First-principles data

We ran DFT (r2SCAN) on HfGeAs (space group No. 129) and found that its magnetic moment is 0.00 μB per atom.
When U$_{4}$Os$_{7}$Ge$_{6}$ (space group No. 229) is calculated with DFT (r2SCAN), the largest atomic magnetic moment is 1.82 μB, the magnetisation μ$_{0M}$ is 0.29 T, the magnitude of the spin polarization at the Fermi level is 63 % and the energy gain of the FM state over the most stable alternative spin configuration is 33 meV per magnetic atom.
Experimentally, AgInSe2 (I-42d) has a formation enthalpy of -241.8 kJ/mol, or -0.6265 eV/atom. When AgInSe$_{2}$ (silver indium diselenide) (space group No. 72) is calculated with r2SCAN+rVV10, the E$_{form}$ is -0.40 eV per atom.
We ran DFT (r2SCAN) on LiTlO2 (space group P3m1) and found that its volumetric mass density is 7.84 g/cm^3 and its cohesive energy (E$_{coh}$) is 3.58 eV per atom.
We ran mBJ on NaNCO (space group No. 160) (+0.5% isotropic strain within the (0001) plane) and found that its calculated band gap is 7.55 eV.
We ran r2SCAN+U on Li$_{2}$CrO$_{3}$ (space group No. 12) and found that its largest atomic magnetic moment is 1.67 μB, its magnetisation μ$_{0M}$ is 0.00 T and its energy gain of the FM state over the most stable alternative spin configuration is -5 meV per magnetic atom.
We ran DFT (PBEsol) on VMoC (space group No. 119) (remark: without LO-TO splitting) and found that its top zone-centre optical mode is 800 cm⁻¹.
When Nb$_{4}$BCS$_{2}$ (space group No. 164) is calculated with DFT (r2SCAN), the spin polarization of the current (negative for minority spin) is 0.0 %, the ħω_p (minimum over directions) is 3.42 eV, the largest principal value of the plasma frequency tensor is 5.23 eV, the electron mean free path–resistivity product λρ_0 is 13.4 10⁻¹⁶ Ω m², the product of bulk resistivity and mean free path along the most favourable axis is 11.0 10⁻¹⁶ Ω m² and the highest ρλ among the transport axes is 23.8 10⁻¹⁶ Ω m².
When Sr$_{2}$IrO$_{4}$ (distrontium iridium tetroxide) (space group No. 139) is calculated with LDA+U, the density of states within about 0.2 eV of the Fermi energy is 0.514 states/eV per atom.
When tetragonal perovskite potassium trifluorochromate(II) is calculated with r2SCAN+U, the volumetric mass density is 3.35 g/cm^3.
When Mn$_{2}$CrO$_{6}$ (space group No. 136) is calculated with r2SCAN+U, the V/N is 9.3 A^3/atom.
We ran DFT (PBE) on AgPO$_{3}$ (silver(I) metaphosphate) (space group No. 80) and found that its volumetric mass density is 2.20 g/cm^3 and its cohesive energy (E$_{coh}$) is 4.57 eV per atom.